First-principles data

crystal; symmetry; functional; calculated smallest direct gap [eV]; calculated band gap with SOC [eV]
tetragonal Cm2ReO5; I4/m, #87; HSE06; 2.10; 1.92
triclinic Cs6InGaNb8W8O48; P1, #1; r2SCAN+U; 2.62; 2.36